Computed values

We ran r2SCAN and r2SCAN+rVV10 on WMoS4 (space group P-6m2) and found that its total (electronic + ionic) dielectric constant is 11.